Calculated properties

With r2SCAN, we obtain for the Hf-Os compound HfOs [Pm-3m] (remark: metallic, and in good metals electrons carry most of the heat) a K/μ of 1.81, a longitudinal wave velocity of 4.79 km s⁻¹, a shear-wave speed c_s of 2.70 km s⁻¹, an average elastic wave velocity v_m of 3.00 km s⁻¹, a Debye temp. of 347 K and a minimum lattice thermal conductivity of 0.86 W/(m·K).
With r²SCAN+rVV10, we obtain for the cobalt tantalum selenide CoTa2Se6 [P-1] (remark: metallic, and in good metals electrons carry most of the heat) a K/μ of 1.93, a longitudinal wave velocity of 3.01 km s⁻¹, a shear-wave speed c_s of 1.67 km s⁻¹, an average elastic wave velocity v_m of 1.86 km s⁻¹, a Debye temp. of 197 K and a minimum lattice thermal conductivity of 0.45 W/(m·K).
With r²SCAN+rVV10, we obtain for ordered Sr0.5Ca0.5S [R-3m] a K/μ of 1.48, a longitudinal wave velocity of 5.90 km s⁻¹, a shear-wave speed c_s of 3.52 km s⁻¹, an average elastic wave velocity v_m of 3.89 km s⁻¹, a Debye temp. of 396 K and a minimum lattice thermal conductivity of 0.84 W/(m·K).
Calculations on the strontium nickel silicide Sr2Ni5Si4 [C2/m] with r2SCAN (remark: metallic, and in good metals electrons carry most of the heat) yield a K/μ of 1.83, a longitudinal wave velocity of 4.95 km s⁻¹, a shear-wave speed c_s of 2.79 km s⁻¹, an average elastic wave velocity v_m of 3.10 km s⁻¹, a Debye temp. of 360 K and a minimum lattice thermal conductivity of 0.89 W/(m·K).
Calculations on the cerium manganese silicide CeMnSi2 [Cmcm] with r2SCAN (remark: metallic, and in good metals electrons carry most of the heat) yield a K/μ of 1.31, a longitudinal wave velocity of 5.53 km s⁻¹, a shear-wave speed c_s of 3.41 km s⁻¹, an average elastic wave velocity v_m of 3.76 km s⁻¹, a Debye temp. of 422 K and a minimum lattice thermal conductivity of 0.98 W/(m·K).
Calculations on the thallium copper zirconium selenide TlCuZrSe3 [Cmcm] with r2SCAN yield a K/μ of 1.78, a longitudinal wave velocity of 3.22 km s⁻¹, a shear-wave speed c_s of 1.83 km s⁻¹, an average elastic wave velocity v_m of 2.03 km s⁻¹, a Debye temp. of 209 K and a minimum lattice thermal conductivity of 0.46 W/(m·K).
Calculations on the barium fluoride BaF3 [R-3m] with r2SCAN yield a K/μ of 2.46, a longitudinal wave velocity of 4.47 km s⁻¹, a shear-wave speed c_s of 2.30 km s⁻¹, an average elastic wave velocity v_m of 2.57 km s⁻¹, a Debye temp. of 310 K and a minimum lattice thermal conductivity of 0.83 W/(m·K).
With r²SCAN+U, we obtain for the copper nickel oxide Cu2NiO2 [C2/c] a K/μ of 3.54, a longitudinal wave velocity of 4.43 km s⁻¹, a shear-wave speed c_s of 2.01 km s⁻¹, an average elastic wave velocity v_m of 2.26 km s⁻¹, a Debye temp. of 290 K and a minimum lattice thermal conductivity of 0.87 W/(m·K).
Calculations on the Y-Rh-Ga-Al compound YRhGaAl4 [P4/mmm] with r2SCAN (remark: metallic, and in good metals electrons carry most of the heat) yield a K/μ of 1.45, a longitudinal wave velocity of 6.28 km s⁻¹, a shear-wave speed c_s of 3.76 km s⁻¹, an average elastic wave velocity v_m of 4.17 km s⁻¹, a Debye temp. of 474 K and a minimum lattice thermal conductivity of 1.1 W/(m·K).
Calculations on Ni5InSi [P4/mmm] with r2SCAN (remark: metallic, and in good metals electrons carry most of the heat) yield a K/μ of 2.83, a longitudinal wave velocity of 5.62 km s⁻¹, a shear-wave speed c_s of 2.76 km s⁻¹, an average elastic wave velocity v_m of 3.10 km s⁻¹, a Debye temp. of 398 K and a minimum lattice thermal conductivity of 1.2 W/(m·K).
With r2SCAN, we obtain for the Sc-Zr compound ScZr3 [Imm2] (remark: metallic, and in good metals electrons carry most of the heat) a K/μ of 1.79, a longitudinal wave velocity of 5.13 km s⁻¹, a shear-wave speed c_s of 2.90 km s⁻¹, an average elastic wave velocity v_m of 3.22 km s⁻¹, a Debye temp. of 335 K and a minimum lattice thermal conductivity of 0.74 W/(m·K).
With r2SCAN, we obtain for the Zr-W-Zn compound Zr4WZn3 [P4/mmm] (remark: metallic, and in good metals electrons carry most of the heat) a K/μ of 2.37, a longitudinal wave velocity of 4.77 km s⁻¹, a shear-wave speed c_s of 2.48 km s⁻¹, an average elastic wave velocity v_m of 2.77 km s⁻¹, a Debye temp. of 312 K and a minimum lattice thermal conductivity of 0.77 W/(m·K).
With r2SCAN, we obtain for the holmium nickel boride Ho2Ni3B6 [Cmmm] (remark: metallic, and in good metals electrons carry most of the heat) a K/μ of 1.34, a longitudinal wave velocity of 6.93 km s⁻¹, a shear-wave speed c_s of 4.24 km s⁻¹, an average elastic wave velocity v_m of 4.68 km s⁻¹, a Debye temp. of 639 K and a minimum lattice thermal conductivity of 1.8 W/(m·K).
Calculations on the cobalt gold selenide CoAuSe2 [R-3m] with r2SCAN yield a K/μ of 2.67, a longitudinal wave velocity of 4.02 km s⁻¹, a shear-wave speed c_s of 2.01 km s⁻¹, an average elastic wave velocity v_m of 2.25 km s⁻¹, a Debye temp. of 248 K and a minimum lattice thermal conductivity of 0.61 W/(m·K).
Calculations on SrMg2AuZn [I4mm] with r2SCAN (remark: metallic, and in good metals electrons carry most of the heat) yield a K/μ of 2.38, a longitudinal wave velocity of 3.65 km s⁻¹, a shear-wave speed c_s of 1.89 km s⁻¹, an average elastic wave velocity v_m of 2.12 km s⁻¹, a Debye temp. of 219 K and a minimum lattice thermal conductivity of 0.50 W/(m·K).
Calculations on fresnoite-type barium titanium germanate [P4bm] with r2SCAN yield a K/μ of 5.48, a longitudinal wave velocity of 4.50 km s⁻¹, a shear-wave speed c_s of 1.73 km s⁻¹, an average elastic wave velocity v_m of 1.96 km s⁻¹, a Debye temp. of 232 K and a minimum lattice thermal conductivity of 0.70 W/(m·K).
With r2SCAN, we obtain for Mn2FeB2 [Cmmm] (remark: metallic, and in good metals electrons carry most of the heat) a K/μ of 1.44, a longitudinal wave velocity of 7.71 km s⁻¹, a shear-wave speed c_s of 4.63 km s⁻¹, an average elastic wave velocity v_m of 5.12 km s⁻¹, a Debye temp. of 731 K and a minimum lattice thermal conductivity of 2.2 W/(m·K).
With r2SCAN, we obtain for O6RuSb2 [P42/mnm] (remark: metallic, and in good metals electrons carry most of the heat) a K/μ of 2.21, a longitudinal wave velocity of 6.61 km s⁻¹, a shear-wave speed c_s of 3.51 km s⁻¹, an average elastic wave velocity v_m of 3.93 km s⁻¹, a Debye temp. of 516 K and a minimum lattice thermal conductivity of 1.5 W/(m·K).
With r2SCAN, we obtain for Mg5Ag4Zn2 [P-1] (remark: metallic, and in good metals electrons carry most of the heat) a K/μ of 2.63, a longitudinal wave velocity of 4.16 km s⁻¹, a shear-wave speed c_s of 2.09 km s⁻¹, an average elastic wave velocity v_m of 2.35 km s⁻¹, a Debye temp. of 268 K and a minimum lattice thermal conductivity of 0.68 W/(m·K).
Calculations on the Fe-Pd compound Fe3Pd5 [P4/mmm] with r2SCAN (remark: metallic, and in good metals electrons carry most of the heat) yield a K/μ of 2.73, a longitudinal wave velocity of 5.06 km s⁻¹, a shear-wave speed c_s of 2.51 km s⁻¹, an average elastic wave velocity v_m of 2.82 km s⁻¹, a Debye temp. of 348 K and a minimum lattice thermal conductivity of 0.96 W/(m·K).
Calculations on the Sr-Ga-Bi compound Sr5Ga2Bi [I4/mcm] with r2SCAN (remark: metallic, and in good metals electrons carry most of the heat) yield a K/μ of 1.48, a longitudinal wave velocity of 3.38 km s⁻¹, a shear-wave speed c_s of 2.02 km s⁻¹, an average elastic wave velocity v_m of 2.23 km s⁻¹, a Debye temp. of 202 K and a minimum lattice thermal conductivity of 0.38 W/(m·K).
Calculations on CNV4 [P21/c] with r2SCAN (remark: metallic, and in good metals electrons carry most of the heat) yield a K/μ of 1.78, a longitudinal wave velocity of 8.76 km s⁻¹, a shear-wave speed c_s of 4.97 km s⁻¹, an average elastic wave velocity v_m of 5.52 km s⁻¹, a Debye temp. of 750 K and a minimum lattice thermal conductivity of 2.2 W/(m·K).
Calculations on MnIrGe [P-62m] with r2SCAN (remark: metallic, and in good metals electrons carry most of the heat) yield a K/μ of 2.45, a longitudinal wave velocity of 4.82 km s⁻¹, a shear-wave speed c_s of 2.48 km s⁻¹, an average elastic wave velocity v_m of 2.78 km s⁻¹, a Debye temp. of 335 K and a minimum lattice thermal conductivity of 0.89 W/(m·K).
Calculations on the Sc-Pd-Pt-Au compound ScPdPtAu [I-4m2] with r2SCAN (remark: metallic, and in good metals electrons carry most of the heat) yield a K/μ of 2.58, a longitudinal wave velocity of 4.33 km s⁻¹, a shear-wave speed c_s of 2.19 km s⁻¹, an average elastic wave velocity v_m of 2.45 km s⁻¹, a Debye temp. of 287 K and a minimum lattice thermal conductivity of 0.75 W/(m·K).